Simulation summary

Formula	Symmetry	Method	Result
cubic LiBaPrTeO$_6$	F-43m	LDA+U	cell volume V 482.2 Å³; number of formula units Z 4
trigonal GaAl$_2$As$_3$	P3m1	PET-OMat-S (machine-learned potential)	unit cell volume (Z = 1) 141.8 Å³
tetragonal LaGa$_6$	P4/nbm	r²SCAN	conventional cell volume 284.5 Å³; number of formula units Z 2
tetragonal TlAuSe$_2$	P4/mbm	HSE	unit cell volume (Z = 2) 227.4 Å³
Ni3SSe2	P3m1	GGA-PBE	unit cell volume 209.1 Å³; number of atoms in the cell 12; volume per atom 17.42 Å³
AgPdP	F-43m	vdW-DF-cx	unit cell volume (12 atoms) 200.2 Å³
orthorhombic PtAgCuAl	Pmmm	r²SCAN	cell volume V (Z = 1) 57.63 Å³
orthorhombic PbGe$_7$	Pmm2	LDA	volume of the unit cell 386.3 Å³; number of atoms in the cell 16; volume per atom 24.14 Å³